First-principles data

Crystal, Space group, System, Method, Remark, Result
La2AgBiS5, No. 62, -, r2SCAN, -, shortest Ag–S distance 2.48 Å; shortest Bi–S distance 2.70 Å; shortest La–S distance 2.94 Å
beta-V2N, P-31m, -, PBEsol, -, DOS near E_F (about ±0.4 eV) 0.602 states/eV per atom; highest Γ-point phonon frequency of the simulation cell 690.5 1/cm
AlCr2VO6, No. 146, at T = 300 K, r2SCAN+U, -, phonon frequency below which 50% of the heat is carried for a grain size of 100 nm 153 1/cm; phonon frequency below which 90% of the heat is carried for a grain size of 100 nm 294 1/cm
Y2Ni5Pt5, Pmmm, -, r2SCAN, -, enthalpy of formation -0.60 eV/atom
Ti4GaSiC2, P-6m2, "Cd substituting for Ga, 1 in 4", PBEsol, -, substitution energy E_sub 1.13 eV
Ir4Mg3In5, No. 215, -, PET-OMat-S (machine-learned potential), without LO-TO splitting, ω_max(Γ) 233 1/cm
TlGeO3, No. 221, (221) surface plane, r2SCAN+rVV10, -, work function 5.28 eV
La2FeCrO6, No. 14, -, r2SCAN+U, -, electron effective mass at 3° from the normal to the ab plane 2.8 m₀; electron m* (∥ b) 4.8 m₀; effective mass of electrons at an angle of 3° to the crystallographic a axis 5.2 m₀
SnGeO4, No. 65, tin-site aluminum, r2SCAN with HSE06 band edges, further charges may be stable, "ZPL energy for electron capture by the 0 charge state 1.91 eV; relaxation energy for electron capture in charge state 0 1.17 eV; ⟨ħω⟩ (e⁻ capture, initial q = 0) 60 meV; lower limit of the Huang-Rhys parameter for electron capture at q = 0 19.6; classical electron capture barrier for charge state 0 0.12 eV; peak emission energy E_em for electron capture at charge 0 (if radiative) 0.74 eV"
Cd3Zn5O8, No. 156, -, HSE03, -, calculated bandgap energy 1.10 eV
Fe7Ge, No. 139, (116) surface plane, r2SCAN, -, work function 4.53 eV
GeSiS4, No. 82, -, r2SCAN, -, B_0 27 GPa
CaYAgTe3, No. 63, -, r2SCAN, -, enthalpy of formation -1.35 eV/atom
Ni2TlSe2, No. 139, -, AM05, -, DOS near E_F (about ±0.2 eV) 0.977 states/eV per atom
kotulskite (PdTe), No. 194, -, r2SCAN, -, shortest Pd–Te distance 2.81 Å
La5AgPb3, No. 193, -, r2SCAN, -, ρλ along the worst axis 102 ×10⁻¹⁶ Ω m²; transport spin polarization 80 %
Sc3ON, No. 148, -, r2SCAN, the magnetic order is undecided, maximum atomic magnetic moment μ_max 0.19 Bohr magnetons; spontaneous magnetization 0.24 T; unsigned degree of spin polarisation at E_F 13 %; energy of the lowest non-ferromagnetic order relative to the ferromagnetic state 0.0 meV per magnetic atom
NiB, Pnma, -, r2SCAN, -, stiffness matrix element C44 137 GPa; stiffness matrix element C55 122 GPa; stiffness matrix element C66 123 GPa
RuSbO4, No. 14, -, HSE06, -, maximum absolute site-projected moment within Ru spheres 0.63 Bohr magnetons
C15H10Cl3NO2, No. 2, -, HSE06, -, calculated minimum vertical gap between the valence and conduction bands 3.51 eV; calculated E_g (with SOC) 3.43 eV
TlAsSe2, No. 14, -, r2SCANh, -, enthalpy of formation -0.30 eV/atom
a-Al25Hf12.5O62.5, -, "oxygen self-interstitial, arithmetic mean over sites", HSE06, this method missed its lab check; a learned potential made the glass; only 2 of 6 sites gave a value, "vertical trap level above the valence band edge for q = -2 → -1 0.46 eV; -2 → -1 charge transition level below the conduction band bottom, atoms fixed in the relaxed structure of charge state -2 5.25 eV"
Sr3Au2Ga9, No. 71, -, r2SCAN, -, imaginary dielectric function ε_2 (interband only) at 3 eV 14; imaginary dielectric function ε_2 (interband only) at 5 eV 5.0
Cs2RbGdF6, No. 225, -, r2SCAN, -, net magnetization 0.70 μ_B/atom
Ac3AlS6, Cmc21, -, r2SCAN+rVV10, -, formation energy relative to the convex hull 23 meV/atom; energy of cohesion 5.62 eV/atom; D_calc 5.30 g cm⁻³; ΔH_f (incl. SOC) -2.247 eV/atom
Ba2YAg5S6, No. 12, "(010) plane strained biaxially by +1%, remaining dimensions unchanged", r2SCAN0, -, calculated bandgap energy 3.02 eV
Ba4PdAu2, No. 12, -, r2SCAN, -, imaginary dielectric function ε_2 (interband only) at 3 eV 4.3; imaginary dielectric function ε_2 (interband only) at 5 eV 4.0
LaSbS2Br2, No. 14, -, HSE06, -, calculated E_g (1L) 3.37 eV
NASICON-type SrZr4(PO4)6, -, conduction electrons, HSE06+SOC, "The electrons are so heavy that they may hop rather than move in bands, which the calculation assumes", peak τ-scaled power factor σS²/τ at 300 K 3.2 ×10¹⁰ W/(m K² s); peak τ-scaled power factor σS²/τ at 600 K 3.0 ×10¹⁰ W/(m K² s); peak τ-scaled power factor σS²/τ at 900 K 3.3 ×10¹⁰ W/(m K² s)
BiGaAl2S6, No. 15, at T = 300 K, r2SCAN+rVV10, -, "intragrain lattice thermal conductivity along a for a grain size of 100 nm 0.61 W/mK; grain-interior phonon thermal conductivity parallel to b at 100 nm grain size 0.89 W/mK; single-grain lattice thermal conductivity κ_l (c axis, 100 nm grain) 1.8 W/mK"
YIrAl11, No. 12, recoil-free γ-ray resonance absorption by iridium-193, r2SCAN, -, Ir isomer shift δ (vs. Ir metal) 0.40 mm/s
Ga3AlO6, P-1, "Ce on Ga's site, site 2i at 0.08 0.32 0.19", r2SCAN with HSE06 band edges, -, no. of unpaired e⁻ (charge +1) 0.00; no. of unpaired e⁻ (charge 0) 1